Al<sub>4</sub>N<sub>2</sub>AsSb (space group Pmm2)
functional: DFT (PBEsol)
remark: doubtful: the k-mesh, or the interpolation on it, may be too coarse
V/N: 16.4 Å3/atom